Compound  Symmetry  System  Method  Calculated lowest direct bandgap [eV]
NbPo2H  R3m  free-standing 2D crystal, layer number N = 1  r²SCAN+rVV10+SOC  1.189
AlBiO3  C2/m  (001)-plane biaxial strain: +2%, cell clamped out of plane  PBEsol  2.956